Calculated properties

PBEsol gives Rb2PbCd2Se4 (C2/m) (6 GPa) an onset of strong absorption (10 per μm) of 2.482 eV, a reflectance at 589 nm of 30.07 %, a refractive index at 589 nm of 3.407, an extinction coefficient at 589 nm of 0.254, a refractive index at 193 nm of 1.542 and an extinction coefficient at 193 nm of 2.140.
TASK gives SnPbMg2Se2Te2 (P3m1) (-3% biaxial strain parallel to (0001), zero out-of-plane strain) an onset of strong absorption (10 per μm) of 2.982 eV, a reflectance at 589 nm of 23.06 %, a refractive index at 589 nm of 2.847, an extinction coefficient at 589 nm of 0.000, a refractive index at 193 nm of 1.111 and an extinction coefficient at 193 nm of 1.736.
HSE06 predicts that ordered Mg0.5Cd0.5S0.75Se0.25 (R3m) (at the lattice parameters of Mg2Zn2S3Se) has an onset of strong absorption (10 per μm) of 4.650 eV, a reflectance at 589 nm of 14.57 %, a refractive index at 589 nm of 2.235, an extinction coefficient at 589 nm of 0.000, a refractive index at 193 nm of 2.976 and an extinction coefficient at 193 nm of 1.014.
r2SCAN+rVV10 gives CdBe7S5Se3 (P3m1) an onset of strong absorption (10 per μm) of 4.732 eV, a reflectance at 589 nm of 17.99 %, a refractive index at 589 nm of 2.473, an extinction coefficient at 589 nm of 0.000, a refractive index at 193 nm of 3.816 and an extinction coefficient at 193 nm of 1.487.
PBEsol gives thortveitite-type scandium digermanate (C2/m) (9 GPa) an onset of strong absorption (10 per μm) of 5.069 eV, a reflectance at 589 nm of 11.63 %, a refractive index at 589 nm of 2.035, an extinction coefficient at 589 nm of 0.000, a refractive index at 193 nm of 2.607 and an extinction coefficient at 193 nm of 0.931. When Sc2Ge2O7 (C2/m) at ambient pressure is measured, the refractive index is 1.847.
PBEsol predicts that Fr2NiH4 (I4/mmm) (1.5 GPa) has an onset of strong absorption (10 per μm) of 2.624 eV, a reflectance at 589 nm of 14.14 %, a refractive index at 589 nm of 2.165, an extinction coefficient at 589 nm of 0.264, a refractive index at 193 nm of 1.941 and an extinction coefficient at 193 nm of 0.855.
rev-vdW-DF2 predicts that PtGe2O4 (P21/c) has an onset of strong absorption (10 per μm) of 1.713 eV, a reflectance at 589 nm of 27.65 %, a refractive index at 589 nm of 2.978, an extinction coefficient at 589 nm of 0.801, a refractive index at 193 nm of 2.021 and an extinction coefficient at 193 nm of 1.554.
r²SCAN predicts that HgBrI (Cmc21) (4 GPa) has an onset of strong absorption (10 per μm) of 2.394 eV, a reflectance at 589 nm of 26.38 %, a refractive index at 589 nm of 3.105, an extinction coefficient at 589 nm of 0.132, a refractive index at 193 nm of 2.295 and an extinction coefficient at 193 nm of 1.514.